Calculated properties

- Sn4Te3Se (#221): DFT-PBEsol modulus of rigidity (Hill average) 28.74 GPa, polycrystalline Young's modulus (Hill) 72.27 GPa, maximum phonon frequency at Γ (simulation cell) 97.80 cm^-1, polycrystalline Poisson's ratio ν (Hill average) 0.258, aggregate compressional wave velocity VP 3.674 km/s, transverse elastic wave velocity in the polycrystal 2.100 km/s